DFT results

WC-type ZrS (space group P-6m2) by DFT-PBE => volume of the conventional unit cell (Z = 1) 35.78 Å³
In2GaAlO6 (space group Cm) by SevenNet-0 (machine-learned potential) => volume of the conventional unit cell (20 atoms) 246.6 Å³
Zr2NiGe (space group P21/m) by DFT-HSE06 => volume of the conventional unit cell (Z = 2) 142.3 Å³
Y5CSe4 (space group I4/m) by MACE-MPA-0 (machine-learned potential) => volume of the conventional unit cell (Z = 2) 455.2 Å³
3R-molybdenum disulfide (space group R3m) by PET-OMAD-S+D3(BJ) (machine-learned potential) => volume of the conventional unit cell (hexagonal axes, Z = 3) 145.5 Å³
ScMoN3 (space group Pmc21) by r²SCANh => volume of the conventional unit cell (Z = 2) 118.3 Å³, volume per atom 11.83 Å³
MgK2ZnH6 (space group Fm-3m) by DFT-PBEsol => volume of the conventional unit cell 468.3 Å³, number of formula units Z 4, volume per atom 11.71 Å³
Li2P2S6 (space group C2/m) by r²SCAN+D4 => volume of the conventional unit cell 410.8 Å³, number of formula units Z 2
AlB2-type vanadium diboride (space group P6/mmm) by TM => volume of the conventional unit cell 23.16 Å³, number of formula units Z 1
CoAuGa2Al2 (space group R-3m) by MACE-MPA-0 (machine-learned potential) => volume of the conventional unit cell (hexagonal axes, 18 atoms) 309.1 Å³
copper(I) tetracyanoborate (CuBC4N4) (space group P-43m) by PET-MAD-S 1.6 (machine-learned potential) => volume of the conventional unit cell 156.3 Å³, number of formula units Z 1
CsRb4F5 (space group C2/m) by PET-MAD-S 1.6 (machine-learned potential) => volume of the conventional unit cell 463.9 Å³, number of atoms in the cell 20
Cu2InGaO4 (space group P2/m) by DFT-PBEsol => volume of the conventional unit cell (8 atoms) 98.24 Å³, volume per atom 12.28 Å³
Be2Si2P3Sb (space group C2) by DFT-r2SCAN => volume of the conventional unit cell 294.7 Å³, number of formula units Z 2
B3AlAsSb3 (space group R3m) by HSEsol => volume of the conventional unit cell (hexagonal axes, Z = 3) 453.7 Å³
Rh5Ni (space group P-6m2) by DFT-PBEsol => volume of the conventional unit cell 78.79 Å³, number of formula units Z 1, volume per atom 13.13 Å³
OsAu5 (space group Cmmm) by MACE-MPA-0 (machine-learned potential) => volume of the conventional unit cell (12 atoms) 208.5 Å³
Cd2Hg2Se3Te (space group Pm) by MACE-MPA-0 (machine-learned potential) => volume of the conventional unit cell 257.2 Å³, number of formula units Z 1, volume per atom 32.16 Å³
NiSiO4 (space group C2/m) by r²SCAN+U => volume of the conventional unit cell (24 atoms) 253.7 Å³
rutile HfO2 (space group P42/mnm) by DFT-PBE => volume of the conventional unit cell (6 atoms) 76.46 Å³, volume per atom 12.74 Å³
Ge4TeSe3 (space group R3m) by DFT-PBEsol => volume of the conventional unit cell (hexagonal axes) 575.2 Å³, number of formula units Z 3, volume per atom 23.96 Å³
CsNaS (space group P4/nmm) by PET-OMAD-S (machine-learned potential) => volume of the conventional unit cell 175.7 Å³, number of atoms in the cell 6
Y3In3Bi2O14 (space group C2) by SevenNet-0 (machine-learned potential) => volume of the conventional unit cell 612.8 Å³, number of formula units Z 2
KCdP (space group P63/mmc) by DFT (LDA) => volume of the conventional unit cell 153.8 Å³, number of atoms in the cell 6
lanthanum titanium oxynitride (LaTiO2N) (space group Ima2) by DFT-HSE06 => volume of the conventional unit cell 243.4 Å³, number of atoms in the cell 20
C14H15FN2O2S (space group P-1) by r²SCAN+rVV10 => volume of the conventional unit cell 651.0 Å³, number of atoms in the cell 70
Gd2AsO2 (space group Cmce) by DFT-r2SCAN => volume of the conventional unit cell 784.8 Å³, number of formula units Z 8
Na (space group Im-3m) by DFT-PBEsol => volume of the conventional unit cell 72.56 Å³, number of atoms in the cell 2
TiNb2Mn3 (space group P4/mmm) by PET-OMat-S (machine-learned potential) => volume of the conventional unit cell 84.39 Å³, number of formula units Z 1
Ag4AlVO6 (space group Pmn21) by DFT-r2SCAN => volume of the conventional unit cell 344.6 Å³, number of atoms in the cell 24, volume per atom 14.36 Å³
In2BSb3 (space group I-4m2) by PET-OMAD-S (machine-learned potential) => volume of the conventional unit cell (12 atoms) 338.5 Å³
Sc4AuGa3 (space group P4/mmm) by r²SCAN+rVV10 => volume of the conventional unit cell (8 atoms) 149.4 Å³